First-principles data

Compound; Symmetry; Theory; Intrinsic Seebeck coefficient at 900 K [μV/K]
Ca4AsPO; I4mm; r²SCAN + SOC; -412